Hf4NbAl3 (P4/mmm) was studied in r2SCAN, where its d_NN(Hf–Al) equals 2.90 angstrom and its d_NN(Hf–Nb) equals 2.90 angstrom.
NbWPd (P4/nmm) was studied in r2SCAN, where its d_NN(Nb–Pd) equals 2.69 angstrom and its nearest-neighbour W–W distance equals 2.75 angstrom.
Within r2SCAN, Cu5Au6In (P2/m) is found to have a d_NN(Cu–Au) of 2.65 angstrom and a d_NN(Au–In) of 2.76 angstrom.
Within r2SCAN+U+rVV10, Fr6Co2O5 (Cm) is found to have a d_NN(Co–O) of 1.83 angstrom and a d_NN(Fr–O) of 2.94 angstrom.
Ba3SmRhO6 (R-3c) was studied in r2SCAN, where its d_NN(Rh–O) equals 2.12 angstrom, its d_NN(Sm–O) equals 2.34 angstrom and its d_NN(Ba–O) equals 2.69 angstrom.
rhombohedral Ca2Co7 (R-3m) was studied in r2SCAN, where its nearest-neighbour Co–Co distance equals 2.39 angstrom and its d_NN(Ca–Co) equals 2.93 angstrom.
Within r2SCAN, orthorhombic La3ScMg2 (Cmmm) is found to have a d_NN(La–Sc) of 3.33 angstrom and a d_NN(La–Mg) of 3.40 angstrom.
orthorhombic SbSAt (Pnma) was studied in r2SCAN+rVV10, where its d_NN(Sb–S) equals 2.47 angstrom and its d_NN(Sb–At) equals 3.18 angstrom.
Within r2SCAN, monoclinic Ba3RhAu (P2_1/m) is found to have a nearest-neighbour Rh–Rh distance of 2.53 angstrom, a d_NN(Ba–Rh) of 2.98 angstrom and a d_NN(Ba–Au) of 3.41 angstrom.
cubic Nb6InSi (Pm-3) was studied in r2SCAN, where its nearest-neighbour Nb–Nb distance equals 2.50 angstrom, its d_NN(Nb–Si) equals 2.89 angstrom and its d_NN(Nb–In) equals 2.93 angstrom.
tetragonal ZrFePt2 (I4/mmm) was studied in r2SCAN, where its d_NN(Fe–Pt) equals 2.82 angstrom and its d_NN(Zr–Pt) equals 2.82 angstrom.
Within r2SCAN+rVV10, monoclinic ThI3Cl (C2/m) is found to have a d_NN(Th–Cl) of 2.79 angstrom and a d_NN(Th–I) of 2.95 angstrom.
Within r2SCAN, Hf3NiIr2ZnAl2 (Amm2) is found to have a d_NN(Ni–Al) of 2.43 angstrom, a d_NN(Ni–Zn) of 2.49 angstrom, a d_NN(Ir–Al) of 2.71 angstrom and a d_NN(Hf–Ir) of 2.74 angstrom.
trigonal cerium(IV) molybdate (P-3m1) was studied in r2SCAN+rVV10, where its d_NN(Mo–O) equals 1.70 angstrom and its d_NN(Ce–O) equals 2.24 angstrom.
Within r2SCAN+U, monoclinic CsRb2NpCl6 (P2_1/c) is found to have a d_NN(Np–Cl) of 2.75 angstrom, a d_NN(Rb–Cl) of 3.28 angstrom and a d_NN(Cs–Cl) of 3.34 angstrom.
monoclinic C15H13N5O2 (Pc) was studied in r2SCAN+rVV10, where its nearest-neighbour C–C distance equals 1.38 angstrom.
orthorhombic MgNi5P3 (Cmcm) was studied in r2SCAN, where its d_NN(Ni–P) equals 2.12 angstrom and its d_NN(Mg–Ni) equals 2.90 angstrom.
Within r2SCAN+rVV10, triclinic C10H20N2O3 (P1) is found to have a d_NN(H–N) of 1.02 angstrom, a d_NN(C–H) of 1.09 angstrom and a d_NN(C–O) of 1.23 angstrom.
Within r2SCAN+rVV10, rhombohedral PtRhTe6 (R-3) is found to have a d_NN(Rh–Te) of 2.65 angstrom and a d_NN(Pt–Te) of 2.69 angstrom.
GdCoSnH2 (P63/mmc) was studied in r2SCAN, where its d_NN(Co–H) equals 1.58 angstrom, its d_NN(Co–Sn) equals 2.49 angstrom and its d_NN(Gd–H) equals 2.54 angstrom.
orthorhombic Pt5AuZn2 (Pbam) was studied in r2SCAN, where its d_NN(Pt–Zn) equals 2.71 angstrom, its nearest-neighbour Pt–Pt distance equals 2.74 angstrom and its d_NN(Pt–Au) equals 2.76 angstrom.
Within r2SCAN, rhombohedral BaIr6In12 (R-3m) is found to have a d_NN(Ir–In) of 2.69 angstrom and a d_NN(Ba–In) of 3.64 angstrom.
Within r2SCAN, monoclinic Hf3MoB4 (Pm) is found to have a nearest-neighbour B–B distance of 1.86 angstrom, a d_NN(Mo–B) of 2.37 angstrom and a d_NN(Hf–B) of 2.44 angstrom.
Within r2SCAN, hexagonal Sc2Ni12Ge7 (P-6) is found to have a d_NN(Ni–Ge) of 2.27 angstrom and a d_NN(Sc–Ge) of 2.86 angstrom.